{"formula": "PbHfTa₂Se₈", "sg": "Cm", "xc": "PBEsol", "volume of the conventional unit cell [Å³]": 671.5, "number of atoms in the cell": 24}
{"formula": "NbSn₃S₈", "sg": "P2/m", "xc": "r2SCAN+D3(BJ)", "cell volume [Å³]": 270.1, "number of formula units Z": 1}
{"formula": "Ag₁₀Si₃S₁₁", "sg": "P1̄", "xc": "HSE06", "unit cell volume (48 atoms) [Å³]": 1014}
{"formula": "URh₂Si₂", "sg": "P4/nmm", "xc": "PBEsol", "volume of the conventional unit cell [Å³]": 158.9, "number of atoms in the cell": 10, "volume per atom [Å³]": 15.89}
{"formula": "Cd(OH)Cl·2H₂O", "sg": "Cm", "xc": "r2SCAN+rVV10", "cell volume (Z = 2) [Å³]": 212.6, "volume per atom [Å³]": 10.63}
{"formula": "AgIr₃", "sg": "Pm3̄m", "xc": "LAK", "cell volume V [Å³]": 62.23, "number of atoms in the cell": 4, "volume per atom [Å³]": 15.56}
{"formula": "BaMnF4", "sg": "Cmc21", "xc": "optB88-vdW", "cell volume (24 atoms) [Å³]": 381.1}
{"formula": "B2PSb", "sg": "I-42d", "xc": "PBEsol", "unit cell volume [Å³]": 229.5, "number of formula units Z": 4}